Formula, Symmetry, Case, Functional, Remark, Result
tetragonal Ti2NbWAl2, I4mm, -, DFT-PBEsol, -, mean atomic volume 16.0 Å3/atom
tetragonal YbMnIrGe2, I-4m2, -, DFT (r2SCAN), -, V_zz at the Mn nucleus -1.11 ×10²¹ V/m²; EFG asymmetry (Mn) 0.93; absolute value of the nuclear quadrupole coupling constant of manganese 8.89 MHz; highest Mn NQR frequency 2.38 MHz; V_zz at the Ge nucleus 5.40 ×10²¹ V/m²; EFG asymmetry (Ge) 0.83
tetragonal AgGa3As2S2, P-4m2, -, optB88-vdW, -, minimum optical phonon frequency ω_min at the Γ point (imaginary modes negative) -76.41 cm^-1
WSe3, P4/mbm, -, r2SCAN+rVV10, -, theoretical bandgap 0.35 eV
TiCoCu, Cmcm, -, DFT (r2SCAN), -, ρλ product along the least favorable axis 78.3 ×10⁻¹⁶ Ω m²
platinum(100) [Fm-3m]/Hg2GeSe4(001) [I-4] junction, -, -, r2SCAN+rVV10, -, d_min (film–substrate) 2.39 Å; interfacial dipole 0.915 eV
cubic pyrochlore Sc2Ge2O7, -, -, r2SCAN0, -, net magnetization 0.00 μ_B/atom
BaPd2Au, R-3m, -, DFT-PBEsol, -, minimum optical phonon frequency ω_min at the Γ point (imaginary modes negative) 39.26 cm^-1; ab-plane electron-phonon resistivity at 300 K 6.630 μΩ-cm; c-axis resistivity due to electron-phonon scattering at 300 K 47.91 μΩ-cm; electron-phonon mass enhancement parameter λ 0.210; electron mean free path λ (300 K) 16.96 nm
rhombohedral RbAuCl2, R-3m, -, r2SCAN+rVV10, -, distance to the convex hull 136 meV per atom; cohesion energy 3.04 eV atom⁻¹; mass density 3.56 g/cc; SOC-corrected formation energy -1.204 eV atom⁻¹
trigonal Li3Lu2ScSe6, P-31m, -, DFT (r2SCAN), -, static dielectric constant 19.0
orthorhombic AgBi3O6, Cmc21, -, DFT (r2SCAN), -, V_zz at the Ag nucleus 5.79 ×10²¹ V/m²; EFG asymmetry (Ag) 0.13
Ag2CdGeTeSe3, Cm, holes, r2SCAN with spin–orbit coupling, "The undoped crystal's own electrons and holes change the coefficient by 10 μV/K or more up to 10¹⁸ per cm³ at 300 K, up to 10¹⁹ at 600 K and up to 10²⁰ at 900 K, and the second set's often at heavier doping and lower temperature too. Those values, of which some even have their sign reversed, hang on the gap, and on giving electrons and holes the same relaxation time. r2SCAN usually makes a gap too narrow. HSE06 gives these bands a gap of 0.65 eV", maximum PF/τ at 300 K 13 ×10¹⁰ W/(m K² s); maximum PF/τ at 600 K 31 ×10¹⁰ W/(m K² s); maximum PF/τ at 900 K 46 ×10¹⁰ W/(m K² s)
orthorhombic U2SiO8·2H2O, Fddd, -, DFT (r2SCAN), -, "ω_LO,max 3680 cm^-1"
monoclinic CaSn2F6, C2/c, -, r2SCAN with spin–orbit coupling, -, r2SCAN band gap with spin-orbit coupling 3.92 eV
orthorhombic BeZn3SeTe3, Amm2, -, MS2, doubtful: it includes the strain energy of another functional's geometry, formation energy from the elements -0.47 eV atom⁻¹
rock-salt PbTe, Fm-3m, holes, r2SCAN with spin–orbit coupling, "The undoped crystal's own electrons and holes change the coefficient by 10 μV/K or more up to 10¹⁸ per cm³ at 300 K, up to 10¹⁹ at 600 K and up to 10²⁰ at 900 K, and the second set's often at heavier doping and lower temperature too. Those values hang on the gap, and on giving electrons and holes the same relaxation time. r2SCAN usually makes a gap too narrow. HSE06 gives these bands a gap of 0.19 eV", thermopower at 600 K for a doping level of 1e+18 cm⁻³ 21 μV K⁻¹; thermopower at 600 K for a doping level of 1e+19 cm⁻³ 242 μV K⁻¹; thermopower at 600 K for a doping level of 1e+20 cm⁻³ 229 μV K⁻¹; thermopower at 600 K for a doping level of 1e+21 cm⁻³ 102 μV K⁻¹